DFT-r2SCAN gives P1 Pd6 Sn2 [P-62m] a CIE 1976 lightness of 82, a CIELAB red-green coordinate a* of -2, a colour coordinate b* of 7 and a C*_ab of 7.